First-principles data

Crystal & Space group & Functional & Result \\
\hline
TaSiGe2 & P-4m2 & rVV10 & unit cell volume (4 atoms) 97.99 Å³ \\
Sc4B5C3 & Pmm2 & PBE & unit cell volume 110.3 Å³; number of atoms in the cell 12 \\
Sn4Pb2Se3Te3 & P2/m & PBEsol & volume of the unit cell 352.4 Å³; number of atoms in the cell 12; volume per atom 29.36 Å³ \\
Zn2SSe & P3m1 & PET-MAD-S 1.6 (machine-learned potential) & unit cell volume 84.67 Å³; number of formula units Z 1 \\
SiC & P-6m2 & PBE+D4 & conventional cell volume (Z = 1) 17.64 Å³; volume per atom 8.821 Å³ \\
Cu2BeSiSe4 & I-4 & r2SCAN & volume of the unit cell 314.4 Å³; number of atoms in the cell 16 \\
AgGaClBr3 & P1 & PBEsol & cell volume (Z = 1) 187.4 Å³ \\
WMoC & P3m1 & PBEsol & conventional cell volume 36.90 Å³; number of atoms in the cell 3; volume per atom 12.30 Å³ \\
WTaC2 & R-3m & LDA & cell volume V (hexagonal axes, 12 atoms) 125.7 Å³ \\
Al3In3N4As2 & P3m1 & r2SCAN & volume of the unit cell (12 atoms) 201.5 Å³ \\
SrGeN2 & Pna21 & r2SCAN & unit cell volume 236.2 Å³; number of formula units Z 4; volume per atom 14.76 Å³ \\
Ni2SiGe & Pmc21 & PBE & cell volume (8 atoms) 103.9 Å³ \\
GaIn2Sb3 & I-4m2 & PBE & unit cell volume (Z = 2) 411.7 Å³ \\
Bi7SbP6Se2 & Cm & PBEsol & unit-cell volume (Z = 2) 806.4 Å³ \\
IrCa2 & Fm-3m & mBEEF & unit cell volume 331.1 Å³; number of formula units Z 4 \\
WVO2 & R-3m & SOGGA & unit cell volume (hexagonal axes, 12 atoms) 124.8 Å³; volume per atom 10.40 Å³ \\
TiCoO3 & R-3 & rigid-ion Morse (force field) & unit cell volume (hexagonal axes) 318.0 Å³; number of formula units Z 6 \\
Mg2Zr3O8 & C2/m & PBEsol & volume of the unit cell 333.6 Å³; number of formula units Z 2 \\
gamma-MoC & P-6m2 & r2SCAN & unit cell volume 20.67 Å³; number of atoms in the cell 2 \\
SnZr3H & Pm-3m & r2SCAN & volume of the unit cell (Z = 1) 89.98 Å³ \\
In5Sb3Te3 & Pmm2 & HSE06 & cell volume V 403.7 Å³; number of atoms in the cell 11 \\
PtTe & R-3m & rev-vdW-DF2 & unit-cell volume (hexagonal axes, 12 atoms) 278.1 Å³; volume per atom 23.18 Å³ \\
GaCo4Fe & P3m1 & r2SCAN & unit cell volume 68.46 Å³; number of atoms in the cell 6; volume per atom 11.41 Å³ \\
HfTiSi2 & P21/m & PET-MAD-S 1.6 (machine-learned potential) & volume of the unit cell (8 atoms) 127.4 Å³ \\